Calculated properties

* ScGa2AlN4 (P3m1): PBEsol unit-cell volume 94.66 Å³, number of formula units Z 1
* K2Sr2W3O12 (P1): r²SCAN cell volume 343.1 Å³, number of atoms in the cell 19, volume per atom 18.06 Å³
* Cs2Li2NiO4 (P-1): r2SCAN+rVV10 volume of the unit cell (Z = 2) 313.0 Å³, volume per atom 17.39 Å³
* BaSnAs2 (I4/mcm): r2SCAN+rVV10 volume of the unit cell (Z = 4) 449.8 Å³, volume per atom 28.11 Å³
* PtRh (Pmmn): PBEsol unit cell volume 57.07 Å³, number of formula units Z 2
* CsCuTe3 (C2/c): HSE06 unit cell volume 761.4 Å³, number of formula units Z 4
* RbKAuAs (Ama2): r2SCAN+SOC cell volume V 499.5 Å³, number of formula units Z 4, volume per atom 31.22 Å³
* CaHgBr2 (R-3m): PET-OMat-S (machine-learned potential) unit cell volume (hexagonal axes) 556.6 Å³, number of atoms in the cell 12
* Zn3AsI2Cl (Pm): r2SCAN+rVV10 cell volume (7 atoms) 197.2 Å³, volume per atom 28.17 Å³
* HfAgSi2 (P4/nmm): HSE06 volume of the conventional unit cell (Z = 2) 133.4 Å³
* CsCl-type YMg: rVV10 cell volume V (Z = 1) 54.36 Å³
* Ni2Cu2Al2In (Amm2): r²SCAN unit-cell volume (Z = 4) 366.9 Å³